1. Si$_{2}$GeSn (space group R3m): GFN1-xTB (tight binding) volume of the conventional unit cell (hexagonal axes) 301.0 Å³, number of formula units Z 3, volume per atom 25.09 Å³
2. CsSbS$_{2}$ (space group P2$_{1}$/c): DFT-PBEsol volume of the conventional unit cell 505.0 Å³, number of formula units Z 4